DFT results

At the r2SCAN level, YSc₃O₆ [Ia-3] shows a mean linear expansion coefficient α at 1000 K of 9.0 ppm/K and a mean linear expansion coefficient α at 1300 K of 9.1 ppm/K.

According to r2SCAN, β-ZnP2 [P21/c] has a mean linear expansion coefficient α at 100 K of 2.6 ppm/K, a mean linear expansion coefficient α at 200 K of 5.7 ppm/K, a mean linear expansion coefficient α at 300 K of 7.0 ppm/K, a mean linear expansion coefficient α at 400 K of 7.6 ppm/K, a mean linear expansion coefficient α at 500 K of 7.9 ppm/K and a mean linear expansion coefficient α at 700 K of 8.1 ppm/K.

At the r²SCAN+rVV10 level, cubic cadmium selenide [F-43m] shows a mean linear expansion coefficient α at 1000 K of 3.3 ppm/K and a mean linear expansion coefficient α at 1300 K of 3.4 ppm/K.

At the r2SCAN level, HgZn3O4 [Pmn21] shows a mean linear expansion coefficient α at 200 K of 1.8 ppm/K, a mean linear expansion coefficient α at 300 K of 3.5 ppm/K, a mean linear expansion coefficient α at 400 K of 4.3 ppm/K, a mean linear expansion coefficient α at 500 K of 4.8 ppm/K, a mean linear expansion coefficient α at 700 K of 5.2 ppm/K and a mean linear expansion coefficient α at 1000 K of 5.4 ppm/K.

According to r2SCAN, lanthanum yttrium oxide (LaYO₃) [P2₁/m] has a mean linear expansion coefficient α at 1000 K of 9.9 ppm/K and a mean linear expansion coefficient α at 1300 K of 10.0 ppm/K.

At the r2SCAN level, Ca₂Zr₇O₁₆ [R-3] shows a mean linear expansion coefficient α at 1000 K of 9.8 ppm/K and a mean linear expansion coefficient α at 1300 K of 9.9 ppm/K.

According to r²SCAN+U, Ca₅VO₆ [C2/m] has a mean linear expansion coefficient α at 1000 K of 13.0 ppm/K and a mean linear expansion coefficient α at 1300 K of 13.1 ppm/K.

At the r2SCAN level, Sc₂Se₂S [C2/m] shows a mean linear expansion coefficient α at 100 K of 7.8 ppm/K, a mean linear expansion coefficient α at 200 K of 11.4 ppm/K, a mean linear expansion coefficient α at 300 K of 12.3 ppm/K, a mean linear expansion coefficient α at 400 K of 12.7 ppm/K, a mean linear expansion coefficient α at 500 K of 12.9 ppm/K and a mean linear expansion coefficient α at 700 K of 13.1 ppm/K.

At the r2SCAN level, chalcopyrite copper aluminium diselenide [I-42d] shows a mean linear expansion coefficient α at 100 K of 4.6 ppm/K, a mean linear expansion coefficient α at 200 K of 7.8 ppm/K, a mean linear expansion coefficient α at 300 K of 8.8 ppm/K, a mean linear expansion coefficient α at 400 K of 9.2 ppm/K, a mean linear expansion coefficient α at 500 K of 9.4 ppm/K and a mean linear expansion coefficient α at 700 K of 9.6 ppm/K.

According to r2SCAN, SrCuO2 [Cmcm] has a mean linear expansion coefficient α at 100 K of 5.8 ppm/K, a mean linear expansion coefficient α at 200 K of 9.9 ppm/K, a mean linear expansion coefficient α at 300 K of 11.4 ppm/K, a mean linear expansion coefficient α at 400 K of 12.2 ppm/K, a mean linear expansion coefficient α at 500 K of 12.5 ppm/K and a mean linear expansion coefficient α at 700 K of 12.9 ppm/K.

According to r2SCAN, θ-aluminium oxide [C2/m] has a mean linear expansion coefficient α at 200 K of 2.9 ppm/K, a mean linear expansion coefficient α at 300 K of 4.5 ppm/K, a mean linear expansion coefficient α at 400 K of 5.5 ppm/K, a mean linear expansion coefficient α at 500 K of 6.1 ppm/K, a mean linear expansion coefficient α at 700 K of 6.7 ppm/K and a mean linear expansion coefficient α at 1000 K of 7.1 ppm/K. In the lab, Al2O3 (R-3c) shows a linear thermal expansion coefficient of 9 10⁻⁶/K (density 3.80 g/cm3).

According to r2SCAN, ruthenium monoboride (RuB) [P-6m2] has a mean linear expansion coefficient α at 100 K of 1.6 ppm/K, a mean linear expansion coefficient α at 200 K of 3.9 ppm/K, a mean linear expansion coefficient α at 300 K of 5.3 ppm/K, a mean linear expansion coefficient α at 400 K of 6.0 ppm/K, a mean linear expansion coefficient α at 500 K of 6.4 ppm/K and a mean linear expansion coefficient α at 700 K of 6.9 ppm/K.